Computed values

crystal, space group, case, experiment, theory, remark, result
Br2 Cs2 Se2 U1, I4/mmm, -, -, r2SCAN+rVV10, -, electron eff. mass (ab plane) 1.4 mₑ
Au1 La2 Sb1, Cmcm, -, -, r2SCAN+rVV10, -, reflectivity (450 nm) 38 %; reflectivity (550 nm) 39 %; reflectivity (633 nm) 41 %; reflectivity (650 nm) 40 %
H1 K6 Na15 Tl18, Pm-3, -, -, r2SCAN meta-GGA, -, G-modulus 12.9 GPa; Young's modulus 31.2 GPa; Poisson's ratio ν 0.21; density 5.83 g cm⁻³; K 18.0 GPa; elastic anisotropy (universal index) 0.01
Hf2 Pt1 Se8 Sn1, P2/m, -, -, r2SCAN+rVV10, -, "near-Fermi-level density of states (DOS, window half-width ≈ 0.4 eV) 0.225 states/eV per atom"
ordered TaTiGe0.5Si0.5, P4mm, -, -, AM05, -, "near-Fermi-level density of states (DOS, window half-width ≈ 0.2 eV) 0.561 states/eV per atom"
Ag2 Cr2 Se6 Ti1, P-31m, "(10-10)-oriented surface, slab thickness = 10.8 Å", -, HSE06 hybrid DFT, doubtful: it includes the strain energy of another functional's geometry, surface energy per unit area 0.55 J/m²
Ca1 Nb1 O6 V1, P-31c, -, -, r2SCAN meta-GGA, -, principal EFG component V_zz at the O site 1.82 ×10²¹ V/m²; O-site field-gradient asymmetry parameter 0.84; abs(C_Q) for O 1.13 MHz; highest ν_NQR(O) 0.306 MHz
Ba1 Mg1 P2 Sr1, Cmc21, -, -, r2SCAN+rVV10, -, bulk elastic modulus 46 GPa
F7 In1 Sr2, P21/c, -, -, r2SCAN meta-GGA, -, root mean square displacement (RMSD) of F along the crystallographic a axis at 298 K 0.120 angstrom; square root of the b-axis mean-square displacement of F at 298 K 0.108 angstrom; square root of the c-axis mean-square displacement (MSD) of F at 298 K 0.106 angstrom
ordered AgIn0.5Ga0.5Te2, I-42m, -, -, HSE06 + spin-orbit coupling, -, undoped a-axis Seebeck coefficient at 300 K -444 uV/K; undoped a-axis Seebeck coefficient at 600 K -274 uV/K; undoped a-axis Seebeck coefficient at 900 K -205 uV/K; intrinsic Seebeck coefficient along the c axis at 300 K -545 uV/K; intrinsic Seebeck coefficient along the c axis at 600 K -276 uV/K; intrinsic Seebeck coefficient along the c axis at 900 K -187 uV/K
C12H13N7O3, P-1, -, -, r2SCAN+rVV10, -, C 2p orbital occupancy per atom 2.5; occupied C 2p band center relative to the valence band maximum -5.80 eV; H 1s orbital occupancy per atom 0.6; occupied H 1s band center relative to the valence band maximum -6.26 eV; O 2p orbital occupancy per atom 4.7; occupied O 2p band center relative to the valence band maximum -3.32 eV
glassy Hf0.8Ba0.2Ox, -, -, -, r2SCAN+rVV10, a learned potential made the glass; this method failed its lab check; its conductivities tend to be low, harmonic Allen-Feldman heat conductivity at 300 K 0.690 W m⁻¹ K⁻¹; D_th at 300 K 0.301 mm²/s
ordered Zr0.75Ti0.25Te, Pmn21, -, -, r2SCAN meta-GGA, -, g(E_F) 0.30 per eV per atom
Ba2 Cr1 Se6 Ti1, P-3m1, -, -, r2SCAN+rVV10, -, calculated band gap 0.00 eV
beta-silicon nitride, P63/m, Ge-Al pair (Ge_Si–Al_Si), -, HSE06 hybrid DFT, -, net spin magnetic moment m_s at defect charge 0 1 μB; net spin magnetic moment m_s at defect charge -1 0 μB
amorphous Si71Ba19P10 oxide, -, -, -, r2SCAN+rVV10, a learned potential made the glass, optical dielectric constant 2.44; static dielectric constant ε_0 6.88
pavonite (AgBi3S5), -, -, -, r2SCAN + spin-orbit coupling, "The undoped crystal's own electrons and holes change the coefficient by 10 μV/K or more up to 10¹⁹ per cm³ at 600 K and up to 10²⁰ at 900 K, and the second set's often at heavier doping and lower temperature too. Those values, of which some even have their sign reversed, hang on the gap, and on giving electrons and holes the same relaxation time. r2SCAN usually makes a gap too narrow", "Seebeck coefficient α (undoped, direction of maximum σ, T = 300 K) -304 uV/K; Seebeck coefficient α (undoped, direction of maximum σ, T = 600 K) -180 uV/K; Seebeck coefficient α (undoped, direction of maximum σ, T = 900 K) -139 uV/K; undoped Seebeck coefficient along the second-best conducting direction at 300 K 34 uV/K; undoped Seebeck coefficient along the second-best conducting direction at 600 K 61 uV/K; undoped Seebeck coefficient along the second-best conducting direction at 900 K 58 uV/K"
As3 Mg1 Rh6 Si1, P-6m2, -, -, r2SCAN meta-GGA, -, reflectivity (450 nm) 47 %; reflectivity (550 nm) 48 %; reflectivity (633 nm) 50 %; reflectivity (650 nm) 51 %
Hg0.25Zn0.4375Mg0.3125S/Hg0.0625Zn0.9375Se interface on GaAs(001), -, -, -, HSE06 + spin-orbit coupling, -, conduction band offset of Hg0.0625Zn0.9375Se with respect to Hg0.25Zn0.4375Mg0.3125S 0.352 eV; valence band offset of Hg0.25Zn0.4375Mg0.3125S with respect to Hg0.0625Zn0.9375Se -0.726 eV; calculated bandgap of Hg0.25Zn0.4375Mg0.3125S 2.45 eV; calculated bandgap of Hg0.0625Zn0.9375Se 2.07 eV
ordered Sr0.5Ca0.5Rh2, F-43m, -, -, r2SCAN meta-GGA, -, reflectivity (450 nm) 57 %; reflectivity (550 nm) 71 %; reflectivity (633 nm) 70 %; reflectivity (650 nm) 71 %
La, P6/mmm, -, -, r2SCAN meta-GGA, -, free-carrier plasma frequency 4.39 eV; rms band velocity at the Fermi level 4.46 ×10⁵ m/s; product of resistivity and mean free path 12.1 ×10⁻¹⁶ Ω m²; lowest Drude plasma frequency 3.81 eV; largest principal plasma frequency 5.37 eV; product of resistivity and electron mean free path along the most favourable axis 8.77 ×10⁻¹⁶ Ω m²
Ba1 O8 Pb1 Tc2, C2/m, -, -, r2SCAN meta-GGA, -, formation energy per atom -1.81 eV per atom
F1 Na5 O16 Si4 Tm4, I-4, -, -, r2SCAN meta-GGA, -, mean Na on-site force constant 51 N/m; mean Tm on-site force constant 254 N/m; mean Si on-site force constant 768 N/m; mean O on-site force constant 285 N/m; mean F on-site force constant 93 N/m
W, Im-3m, "neutral W vacancy, W-rich", W (Im-3m): vacancy formation energy = 4 eV (positron annihilation), r2SCAN meta-GGA, -, defect formation energy 3.64 eV
molybdenum ditelluride, P-6m2, -, -, r2SCAN+rVV10 and r2SCAN, signs depend on the cell's orientation, piezoelectric charge constant (d22) 3.3 pC/N
Al1 C1 Ta1 Ti1, P63mc, -, -, r2SCAN meta-GGA, -, calculated band-gap energy (incl. SOC) 0.00 eV
Ag2 Mn1 S4 Sb1, Pmn21, -, -, r2SCAN meta-GGA, -, current spin polarization 98 %
ErNiB4, Pbam, -, -, r2SCAN meta-GGA, -, G-modulus 157 GPa; Young's modulus 378 GPa; Poisson's ratio ν 0.20; density 7.92 g cm⁻³; K 208 GPa; elastic anisotropy (universal index) 0.35
Ba3 O12 Pu4, C2/m, -, -, r2SCAN+U, -, volume per atom 17.2 Å3/atom
Ag5PS4Cl2, Amm2, -, -, r2SCAN meta-GGA, -, bulk elastic modulus 50 GPa
TlPO4, Cmcm, -, -, r2SCAN + spin-orbit coupling, -, intrinsic electrical conductivity in the a direction divided by the relaxation time at 900 K 0.00089 ×10¹⁸ per Ω m s; undoped conductivity σ along lattice vector b divided by scattering time τ at 900 K 0.0010 ×10¹⁸ per Ω m s; intrinsic c-axis conductivity per unit relaxation time (σ_c/τ) at T = 900 K 0.0010 ×10¹⁸ per Ω m s
Cd1 In1 Sc1 Se3, Cmcm, -, -, HSE06 hybrid DFT, -, Poisson's ratio (Voigt–Reuss–Hill average) 0.282; v_L (polycrystal) 2.452 km s⁻¹; transverse sound velocity v_t of the polycrystalline aggregate 1.350 km s⁻¹; Debye temperature derived from elastic moduli 149.0 K